NbTe2Cl2 in C2/m
functional: rVV10
unit cell volume (20 atoms): 550.8 Å³

Y₂AsN in P4/mmm, tetragonal
functional: DFT (PBEsol)
unit cell volume (4 atoms): 77.44 Å³
volume per atom: 19.36 Å³

Cu2NiHfTe8 in P-3m1
functional: r2SCAN+rVV10
unit cell volume: 301.4 Å³
number of atoms in the cell: 12
volume per atom: 25.12 Å³

SnGa₂ZnP₄ in Pc, monoclinic
functional: HSE06+D3
unit cell volume: 332.2 Å³
number of formula units Z: 2

In₂Si in Fm3̄m, cubic
functional: r2SCAN meta-GGA
unit cell volume: 302.3 Å³
number of atoms in the cell: 12

GeSSe in Imma
functional: DFT (PBE)
unit cell volume (Z = 8): 525.4 Å³

Cd₂SSe in P3m1, trigonal
functional: Stillinger-Weber (force field)
unit cell volume (4 atoms): 104.9 Å³

AlRbPH in P6₃mc, hexagonal
functional: DFT-LDA
unit cell volume: 164.6 Å³
number of formula units Z: 2

CuCaSrN in Cmcm, orthorhombic
functional: vdW-DF3-opt1
unit cell volume (Z = 4): 328.3 Å³
volume per atom: 20.52 Å³

ZrHfC2 in P4/mmm
functional: DFT (PBEsol)
unit cell volume: 49.89 Å³
number of formula units Z: 1

SnBe₂SiAs₄ in I4̄, tetragonal
functional: r2SCAN+rVV10
unit cell volume: 325.8 Å³
number of atoms in the cell: 16

SnZrN₂ in R3m, rhombohedral
functional: HSE06 hybrid DFT
unit cell volume (hexagonal axes, Z = 3): 199.7 Å³

AlCuSTe in Ama2, orthorhombic
functional: HSE06 hybrid DFT
unit cell volume: 735.2 Å³
number of formula units Z: 8

SnPb₂Br₆ in I4/mmm, tetragonal
functional: r2SCAN+rVV10
unit cell volume (18 atoms): 580.3 Å³

ReTiS₃Se in R3m, rhombohedral
functional: r2SCAN+D3(BJ)
unit cell volume (hexagonal axes, Z = 3): 334.6 Å³

SnAg₄Se₅ in I4/m, tetragonal
functional: r2SCANh
unit cell volume (Z = 2): 436.4 Å³

ZrMoN2 in P-6m2
functional: DFT (PBEsol)
unit cell volume (Z = 1): 43.49 Å³
volume per atom: 10.87 Å³

Sn₇Ge₉ in P3m1, trigonal
functional: HISS+SOC
unit cell volume: 439.4 Å³
number of formula units Z: 1

CrSrF₆ in Fm3̄m, cubic
functional: MACE-MPA-0 (machine-learned potential)
unit cell volume (Z = 4): 649.0 Å³

L12-ordered PtFe₃
functional: EAM (force field)
unit cell volume (4 atoms): 47.73 Å³

SrMgPd in Pnma
functional: r2SCAN meta-GGA
unit cell volume (12 atoms): 299.2 Å³

NbLaCa₂O₆ in Pc, monoclinic
functional: r2SCAN meta-GGA
unit cell volume: 272.6 Å³
number of formula units Z: 2

Pt2Ni2Pd in Cm
functional: PET-OMat-S (machine-learned potential)
unit cell volume: 137.6 Å³
number of formula units Z: 2

CdNi₄Yb in F4̄3m, cubic
functional: r2SCAN meta-GGA
unit cell volume: 332.7 Å³
number of formula units Z: 4
volume per atom: 13.86 Å³

WTa₄C₄ in P4/nmm, tetragonal
functional: r2SCAN meta-GGA
unit cell volume: 210.6 Å³
number of formula units Z: 2

Sc₆CN₂ in C2/m, monoclinic
functional: PET-OMAD-S (machine-learned potential)
unit cell volume: 287.7 Å³
number of formula units Z: 2

Pb₃MgSe₄ in Pm3̄m, cubic
functional: DFT (PBEsol)
unit cell volume (Z = 1): 214.7 Å³
volume per atom: 26.83 Å³

KBiO2 in C2/c
functional: rev-vdW-DF2
unit cell volume (16 atoms): 302.7 Å³

half-Heusler SnPdHf in F4̄3m, cubic
functional: AM05
unit cell volume: 247.1 Å³
number of formula units Z: 4
volume per atom: 20.59 Å³

inverse spinel In₂NiS₄ in Imma, orthorhombic
functional: r2SCAN meta-GGA
unit cell volume: 586.0 Å³
number of formula units Z: 4

ThSO₇Te in P2₁/c, monoclinic
functional: r2SCAN meta-GGA
unit cell volume (Z = 4): 585.2 Å³
volume per atom: 14.63 Å³

MgCuGa in P-62m
functional: r2SCAN meta-GGA
unit cell volume (Z = 3): 138.6 Å³